Computed values

[r2SCAN meta-GGA] CuZrGe in P4/nmm, #129: E_hull = 0.0 meV per atom, energy of cohesion = 5.13 eV/atom, N(EF) = 0.36 per eV per atom, Sommerfeld parameter γ from the bare DOS at EF = 2.58 mJ/(mol K²), ρ = 7.73 g/cm3
[r2SCAN meta-GGA] Mg2Co5SnB2 in P4/mbm: E_hull = 80 meV per atom, energy of cohesion = 4.38 eV/atom, N(EF) = 0.28 per eV per atom, Sommerfeld parameter γ from the bare DOS at EF = 6.7 mJ/(mol K²), ρ = 7.04 g/cm3, ΔEf with SOC = -0.113 eV/atom
[r2SCAN meta-GGA] Cu₄ScY₂Ge₂Si₂ in Immm, #71: E_hull = 28 meV per atom, energy of cohesion = 4.75 eV/atom, N(EF) = 0.18 per eV per atom, Sommerfeld parameter γ from the bare DOS at EF = 4.5 mJ/(mol K²), ρ = 6.21 g/cm3
[r2SCAN meta-GGA] C36 Zn₂Hf in P6₃/mmc, #194: E_hull = 0.0 meV per atom, energy of cohesion = 3.39 eV/atom, N(EF) = 0.40 per eV per atom, Sommerfeld parameter γ from the bare DOS at EF = 2.85 mJ/(mol K²), ρ = 10.62 g/cm3, ΔEf with SOC = -0.285 eV/atom; vs experiment: Zn2Hf (MgCu2 type, Fd-3m): Sommerfeld coefficient = 19.8 mJ/(mol K²) (low-temperature heat capacity)
[r2SCAN meta-GGA] Y2RhCuGa4 in Amm2: E_hull = 9 meV per atom, energy of cohesion = 4.34 eV/atom, N(EF) = 0.38 per eV per atom, Sommerfeld parameter γ from the bare DOS at EF = 7.12 mJ/(mol K²), ρ = 7.26 g/cm3
[r2SCAN meta-GGA] Sr3Zn4Ge4 in Immm: E_hull = 6 meV per atom, energy of cohesion = 2.96 eV/atom, N(EF) = 0.26 per eV per atom, Sommerfeld parameter γ from the bare DOS at EF = 6.8 mJ/(mol K²), ρ = 5.50 g/cm3
[r2SCAN meta-GGA] Ga₅Mn₂Sc in I4/mmm, #139: E_hull = 6 meV per atom, energy of cohesion = 3.45 eV/atom, N(EF) = 0.30 per eV per atom, Sommerfeld parameter γ from the bare DOS at EF = 5.60 mJ/(mol K²), ρ = 6.73 g/cm3
[r2SCAN meta-GGA] IrRuTiSc in F4̄3m, #216: E_hull = 48 meV per atom, energy of cohesion = 6.46 eV/atom, N(EF) = 0.11 per eV per atom, Sommerfeld parameter γ from the bare DOS at EF = 1.04 mJ/(mol K²), ρ = 10.39 g/cm3, ΔEf with SOC = -0.927 eV/atom
[r2SCAN meta-GGA] CrRh2 in I4/mmm: E_hull = 38 meV per atom, energy of cohesion = 4.90 eV/atom, N(EF) = 0.99 per eV per atom, Sommerfeld parameter γ from the bare DOS at EF = 7.05 mJ/(mol K²), ρ = 10.56 g/cm3
[r2SCAN meta-GGA] RuRh3Pt12 in P4/mmm: E_hull = 21 meV per atom, energy of cohesion = 5.68 eV/atom, N(EF) = 1.57 per eV per atom, Sommerfeld parameter γ from the bare DOS at EF = 59.0 mJ/(mol K²), ρ = 19.11 g/cm3, ΔEf with SOC = -0.006 eV/atom
[r²SCAN+rVV10] PdPt2Se6 in P-31m: E_hull = 1 meV per atom, energy of cohesion = 4.06 eV/atom, N(EF) = 0.25 per eV per atom, Sommerfeld parameter γ from the bare DOS at EF = 5.31 mJ/(mol K²), ρ = 8.77 g/cm3, ΔEf with SOC = -0.396 eV/atom
[r2SCAN meta-GGA] Pt₄MnCa₂Ge₃ in P4̄m2, #115: E_hull = 26 meV per atom, energy of cohesion = 5.02 eV/atom, N(EF) = 0.54 per eV per atom, Sommerfeld parameter γ from the bare DOS at EF = 12.7 mJ/(mol K²), ρ = 10.06 g/cm3, ΔEf with SOC = -0.823 eV/atom
[r2SCAN meta-GGA] IrCrTi₂ in P4/mmm, #123: E_hull = 18 meV per atom, energy of cohesion = 5.56 eV/atom, N(EF) = 0.49 per eV per atom, Sommerfeld parameter γ from the bare DOS at EF = 4.60 mJ/(mol K²), ρ = 9.77 g/cm3, ΔEf with SOC = -0.568 eV/atom
[r2SCAN meta-GGA] La5Ga2As in I4/mcm: E_hull = 58 meV per atom, energy of cohesion = 4.30 eV/atom, N(EF) = 0.86 per eV per atom, Sommerfeld parameter γ from the bare DOS at EF = 16.32 mJ/(mol K²), ρ = 6.52 g/cm3
[r2SCAN meta-GGA] RuLa₂C₄ in Ibam, #72: E_hull = 19 meV per atom, energy of cohesion = 6.67 eV/atom, N(EF) = 0.15 per eV per atom, Sommerfeld parameter γ from the bare DOS at EF = 2.45 mJ/(mol K²), ρ = 6.40 g/cm3
[r2SCAN meta-GGA] RhY₃B₇ in Cmcm, #63: E_hull = 55 meV per atom, energy of cohesion = 6.21 eV/atom, N(EF) = 0.22 per eV per atom, Sommerfeld parameter γ from the bare DOS at EF = 5.7 mJ/(mol K²), ρ = 5.72 g/cm3